DFT results

NiPtRu6W4 in P1, triclinic
functional: r2SCAN+rVV10
unit-cell volume (Z = 1): 170.2 Å³